{"compound": "ThMn2GaC", "space_group": "Cmcm", "method": "r2SCAN meta-GGA", "net moment [μB per formula unit]": 0.00}
{"compound": "Tl2NiPu3O12", "space_group": "C2/m", "method": "r2SCAN meta-GGA", "total magnetic moment [μB per formula unit]": 6.00}
{"compound": "Nb3MnCo4B2", "space_group": "P4/mbm", "method": "r2SCAN meta-GGA", "net magnetic moment [μB/formula unit]": 3.94}
{"compound": "BeZr6Cl12", "space_group": "R-3", "method": "r²SCAN+rVV10", "total spin moment [μB per formula unit]": 0.00}
{"compound": "Li2SnI6", "space_group": "P-31c", "method": "r²SCAN+rVV10", "magnetic moment [μB per formula unit]": 0.00}
{"compound": "SrPb2", "space_group": "Imma", "method": "r2SCAN meta-GGA", "total spin moment [μB/formula unit]": 0.00}
{"compound": "K2Pb2TeSe2", "space_group": "Fdd2", "method": "r²SCAN+rVV10", "total magnetic moment [μB/formula unit]": 0.00}
{"compound": "Li7B8C8", "space_group": "P-3m1", "method": "r2SCAN meta-GGA", "net moment [μB per formula unit]": 0.00}
{"compound": "LuCo3B2", "space_group": "P6/mmm", "method": "r2SCAN meta-GGA", "net magnetic moment [μB per formula unit]": 0.27}
{"compound": "ZrW", "space_group": "R-3m", "method": "r2SCAN meta-GGA", "net magnetic moment [μB per formula unit]": 0.00}
{"compound": "La2PdI2", "space_group": "R-3m", "method": "r²SCAN+rVV10", "net magnetic moment [μB/formula unit]": 0.00}
{"compound": "Lu2ZnSe4", "space_group": "R-3m", "method": "r2SCAN meta-GGA", "total magnetic moment [μB per formula unit]": 0.00}
{"compound": "Sc3Zr2Sb3", "space_group": "P6_3/mcm", "method": "DFT (PBE)", "total magnetic moment per formula unit [μB]": 0.00}
{"compound": "Ba2NiO3F", "space_group": "P4/nmm", "method": "DFT (PBEsol)", "remark": "another spin order may be lower", "total magnetic moment [μB per formula unit]": 0.91}
{"compound": "K2MnGeF6", "space_group": "R-3", "method": "r2SCAN meta-GGA", "remark": "other calculations of this phase find no net moment", "magnetic moment [μB/formula unit]": 5.0}
{"compound": "EuPb3", "space_group": "Pm-3m", "method": "DFT (PBEsol)", "remark": "not the ground state", "total magnetic moment per formula unit [μB]": 6.94}
{"compound": "AlTi2N3", "space_group": "P6_3/mmc", "method": "r2SCAN meta-GGA", "total spin moment per formula unit [μB]": 0.00}
{"compound": "PdBi", "space_group": "P6/mmm", "method": "DFT (PBE)", "net moment [μB/formula unit]": 0.00}
{"compound": "pentahydrite (MgSO4·5H2O)", "method": "r²SCAN+rVV10", "total spin moment [μB/formula unit]": 0.00}
{"compound": "Ni4Cu", "space_group": "I4/m", "method": "HSE06 hybrid DFT", "remark": "doubtful: the cells may be in different spin or electronic states, so their differences needn't come from the stated change", "total spin moment [μB per formula unit]": 3.04}
{"compound": "CsCl-type LaAg", "space_group": "Pm-3m", "method": "r2SCAN meta-GGA", "total magnetic moment [μB per formula unit]": 0.00}
{"compound": "Y5TeSe4", "space_group": "C2/m", "method": "r²SCAN+rVV10", "total spin moment per formula unit [μB]": 0.00}
{"compound": "CuIn2GeO6", "space_group": "P-6m2", "method": "DFT (PBE)", "remark": "another spin order may be lower", "total spin moment per formula unit [μB]": 1.06}
{"compound": "Sr2RuFeSe6", "space_group": "C2/m", "method": "OFR2", "remark": "not the ground state", "total magnetic moment per formula unit [μB]": 3.85}
{"compound": "SrCoMnN2", "space_group": "Pc", "method": "r2SCAN meta-GGA", "magnetic moment per formula unit [μB]": 0.00}
{"compound": "Ni31Si12", "space_group": "P321", "method": "DFT (PBEsol)", "magnetic moment [μB/formula unit]": 0.00}
{"compound": "LiNi4Sn4Ge", "space_group": "P3m1", "method": "r2SCAN meta-GGA", "net magnetic moment [μB per formula unit]": 0.00}
{"compound": "MnPdAs2O7", "space_group": "C2/c", "method": "PBE+U", "net moment [μB/formula unit]": 0.00}
{"compound": "Ba4Al8O15", "space_group": "P6_322", "method": "r2SCAN meta-GGA", "magnetic moment per formula unit [μB]": 0.00}
{"compound": "AgCuI2", "space_group": "F-43m", "method": "r²SCAN+D4", "magnetic moment [μB/formula unit]": 0.00}
{"compound": "Nd4Cu3Bi8", "space_group": "P-4m2", "method": "r²SCAN+rVV10", "remark": "4f moments left out", "net moment [μB per formula unit]": 0.00}
{"compound": "AgCuF6", "space_group": "P312", "method": "AM05+U", "remark": "doubtful: the cell isn't fully relaxed", "net magnetic moment [μB per formula unit]": 0.00}